We ran r2SCAN meta-GGA on the point defect V_La⁰ in LaPd2Ga2 (P4/nmm) (La-rich) (remark: ends as another defect, in which one Pd atom has left its own site and ends 1.2 Å from the empty one) and found that its ΔM_tot is 0.0 μ_B.
We ran r2SCAN+U on the point defect v_Ca⁰ in Ca2V3O8 (C2/m) (Ca-rich) and found that its ΔM_tot is -2 μ_B.
We ran r2SCAN+U on the point defect V_Ni⁰ in tetragonal strontium nickel molybdate (Ni-rich) and found that its ΔM_tot is 0.0 μ_B.
We ran r2SCAN meta-GGA on the point defect V_Mo⁰ in triclinic silver dimolybdate (2i site at (0.33, 0.32, 0.75), Mo-rich conditions) and found that its ΔM_tot is 0.0 μ_B.
When the point defect v_V⁰ in SrV4O10 (P-1) (2i site at (0.46, 0.38, 0.34), V-rich conditions) is calculated with r2SCAN+U, the ΔM_tot is -5 μ_B.
We ran r2SCAN meta-GGA on the point defect V_W⁰ in alpha-tungsten trioxide (P4/ncc) (W-rich) and found that its ΔM_tot is 0.0 μ_B.
We ran r2SCAN+U on the point defect V_H⁰ in NaFe3(SO4)2(OH)6 (C2) (H-rich growth conditions, 4c site at fractional coordinates (0.01, 0.28, 0.69)) and found that its ΔM_tot is 1 μ_B.
We ran r2SCAN meta-GGA on the point defect V_Cr⁰ in L21 Ru2CrSn (Cr-rich) (remark: ends as Ru on Cr's site beside a vacancy of Ru) and found that its ΔM_tot is 4.4 μ_B.
We ran r2SCAN+U on the point defect v_V⁰ in vanadium dioxide(M) (V-rich) and found that its ΔM_tot is -5 μ_B.
We ran r2SCAN+U on the point defect V_O⁰ in ilmenite-type cobalt titanate (O-rich) and found that its ΔM_tot is 0.0 μ_B.
When a neutral Se vacancy in BaSe3 (P-421m) (site 2c at 0 0.5 0.17, Se-rich) is calculated with r2SCAN+rVV10, the ΔM_tot is 0.0 μ_B.
When a neutral O vacancy in SrV2(P2O7)2 (P-1) (site 2i at 0.2 0.44 0.65, O-rich) is calculated with r2SCAN+U, the ΔM_tot is 0.0 μ_B.
When the point defect V_La⁰ in double perovskite La2NiTiO6 (La-rich) is calculated with r2SCAN+U, the ΔM_tot is 3 μ_B.
We ran r2SCAN+U on the point defect V_Cr⁰ in Ca2CrSbO6 (P21/c) (Cr-rich) and found that its ΔM_tot is -6 μ_B.
When the point defect V_Te⁰ in BaGeTeO6 (P-6c2) (Te-rich) is calculated with r2SCAN meta-GGA, the ΔM_tot is 0.0 μ_B.
When the point defect V_Rh⁰ in lithium hexafluororhodate(IV) (P42/mnm) (Rh-rich) is calculated with r2SCAN meta-GGA, the ΔM_tot is 3 μ_B.